At the r2SCAN level, CaSc5Pd6 (P4/mmm) shows a unit cell volume of 221.8 Å³ and a number of atoms in the cell of 12. According to r2SCAN, MoTaC2 (P63/mmc) has a unit cell volume of 87.78 Å³, a number of atoms in the cell of 8 and a volume per atom of 10.97 Å³. According to PET-OMat-S (machine-learned potential), cubic Hg2AuBi (No. 216) has a unit cell volume of 392.9 Å³ and a number of formula units Z of 4. According to PBE, Sc2InAlN4 (C2/m) has a unit cell volume of 178.2 Å³ and a number of formula units Z of 2.